DFT results

Q: What does r²SCAN+rVV10 give for Sr2InSbP (P21/m)?
A: The barycentre of the filled part of the Sb 5p band referenced to the Fermi energy is -2.17 eV, the number of 3p electrons per phosphorus atom in filled states is 4.6 and the barycentre of the filled part of the P 3p band referenced to the Fermi energy is -2.19 eV.

Task: estimate the r²SCAN+rVV10 result for AuNpI6 (C2/m).
Answer: barycentre of the filled part of the I 5p band referenced to the Fermi energy -2.32 eV

Task: estimate the r²SCAN+rVV10 result for Ba2CaLaSe4 (P2/m).
Answer: barycentre of the filled part of the Se 4p band referenced to the Fermi energy -3.90 eV

Task: estimate the DFT-r2SCAN result for BaCuUS4 (P21/m).
Answer: barycentre of the filled part of the U 5f band referenced to the Fermi energy -0.70 eV, number of 3p electrons per sulfur atom in filled states 4.7 and barycentre of the filled part of the S 3p band referenced to the Fermi energy -3.03 eV

Task: estimate the r²SCAN+rVV10 result for Rb3Ce2CdS6 (C2/m).
Answer: barycentre of the filled part of the Cd 4d band referenced to the Fermi energy -8.38 eV, number of 3p electrons per sulfur atom in filled states 4.9 and barycentre of the filled part of the S 3p band referenced to the Fermi energy -2.34 eV

Task: estimate the DFT-r2SCAN result for Na3Ce3TiS8 (R-3m).
Answer: barycentre of the filled part of the S 3p band referenced to the Fermi energy -3.19 eV